formula & space group & method & result \\
\hline
Y3H3I2ClBr3 & Cm & PET-OMat-S+D3(BJ) (machine-learned potential) & volume of the unit cell (24 atoms) 552.5 Å³ \\
Li2RhGa & F-43m & SCAN+rVV10 & cell volume V 205.0 Å³; number of atoms in the cell 16 \\